Simulation summary

We ran r2SCAN+rVV10 on CaZn2As2(0001) [P-3m1] deposited on GaAs(111)A [F-43m], coincidence cell 2 and found that its work of separation is 0.938 J/m², its shortest distance across is 2.53 Å and its interface dipole is 0.130 eV. When I4/mmm MoSi2(001) on Fm-3m RbCl(100) is calculated with r2SCAN+rVV10 (remark: this method failed a lab check: work of separation), the work of separation is 0.30 J/m². When YSi2(101) [I41/amd] deposited on Pa(101) [I4/mmm] is calculated with r2SCAN+rVV10, the work of separation is 3.41 J/m², the shortest distance across is 2.87 Å and the contact potential is 1.17 eV. We ran r2SCAN+rVV10 on Al(100) [Fm-3m] deposited on Ag2ZnSiO4(010) [Pc] (remark: this method failed a lab check: work of separation) and found that its work of separation is 2.02 J/m². We ran r2SCAN+rVV10 on Fm-3m CeO2(111) on F-43m GaAs(111)B, fit 2 and found that its work of separation is 1.04 J/m², its shortest distance across is 1.79 Å and its interface dipole is -0.433 eV. We ran r2SCAN+rVV10 on TiN(100) [Fm-3m] deposited on ZrN(100) [Fm-3m], coincidence cell 2 and found that its work of separation is 1.24 J/m², its shortest distance across is 2.44 Å and its contact potential is 0.723 eV. When CuAl2(101) [I4/mcm] deposited on Ni3C(01-12) [R-3c] is calculated with r2SCAN+rVV10, the work of separation is 4.41 J/m², the shortest distance across is 2.33 Å and the contact potential is 0.09 eV. When F-43m AlSb(110) on I4mm BaSrTi2O6(100) [perovskite (110)] is calculated with r2SCAN+rVV10, the work of separation is 1.20 J/m², the shortest distance across is 1.76 Å and the interface dipole is 1.10 eV.